## ordered Ta0.5Nb1.5C(100) surface (space group Pmn21), 9.2 Å film
SG4 results
work function: 3.35 eV

## TiV2(110) surface (space group I4/mmm), 6.4 Å film
DFT-r2SCAN results
work function: 4.73 eV

## beta-diplatinum silicide(0001) surface, outermost layer Pt3Si, subsurface Pt3Si2
DFT-r2SCAN results
work function: 5.18 eV
observed: Pt2Si (I4/mmm): work function 5.6 eV (approximate mid-value of reported values)

## LaRu2RhB2(001) surface (space group Cmmm), outermost layer Ru2Rh, subsurface LaB2
DFT-r2SCAN results
work function: 4.34 eV

## NbVMo3(001) surface (space group Cmcm), 8.8 Å film
DFT-HSE06 results
work function: 4.51 eV

## TlSn2Se3(0001) surface (space group P-3m1)
r2SCAN+rVV10 results
work function: 3.83 eV

## Mn2Ge(0001) surface (space group P63/mmc), outermost layer Mn, subsurface MnGe and Mn
DFT-r2SCAN results
work function: 3.40 eV

## Sr4Ti4O11(011) surface (space group Amm2), outermost layer half a layer of O, subsurface half a layer of O, Sr2Ti2O2, O, 2 O and O
DFT-r2SCAN results
work function: 3.26 eV

## Co2AgAl (space group P-6m2), (11-20) surface, 5.3 Å film
DFT-PBEsol results
work function: 4.32 eV

## Ti4Al2ON (space group P-3m1), (10-10) surface
DFT-r2SCAN results
work function: 3.78 eV

## Ca2LaZn(001) surface (space group Cmcm)
r2SCAN+rVV10 results
work function: 2.98 eV

## Ru3Ir(10-10) surface (space group P63/mmc)
DFT-r2SCAN results
work function: 4.88 eV

## Nb5Si3 (space group I4/mcm), (110) surface, ending in 2 Nb over Si
DFT-r2SCAN results
work function: 3.96 eV

## MnRh2Al3(101) surface (space group P4/mmm), 11.2 Å film
DFT-r2SCAN results
remark: doubtful
work function: 4.09 eV

## MnNiAs (space group F-43m), (100) surface
DFT-r2SCAN results
work function: 4.10 eV

## MnGaAl(101) surface (space group P42/mmc), outermost layer half a layer of Mn, subsurface 2 Ga
DFT-r2SCAN results
work function: 4.22 eV

## fcc cobalt(111) surface, outermost layer Co, subsurface Co
DFT-r2SCAN results
work function: 5.10 eV
observed: Co (fcc, Fm-3m): work function 5 eV

## YPtP(11-20) surface (space group P-6m2), 12.2 Å film
DFT-HSE06 results
work function: 4.06 eV

## cobalt(II) selenide, freestanding sheet, two layers, turned 180°, Se over Se
EV93 results
work function: 3.93 eV

## Pt6Si5(10-1) surface (space group P21/m)
DFT-r2SCAN results
work function: 4.84 eV

## ScCo4Sb2(100) surface (space group P42/mnm), 7.3 Å film
HSEsol results
work function: 4.47 eV

## Ta2Te3(20-1) surface (space group C2/m)
r2SCAN+rVV10 results
work function: 4.82 eV

## Sc3Pt2Ag3(10-10) surface (space group P-62m), 6.3 Å film
HSEsol results
work function: 3.68 eV

## CaMnSn(101) surface (space group P4/nmm), outermost layer Sn, subsurface Mn
DFT-r2SCAN results
work function: 4.33 eV